DFT results

We ran SevenNet-0 (machine-learned potential) on Sr4As2O (I4/mmm) and found that its cell volume is 392.3 Å³ and its number of formula units Z is 2.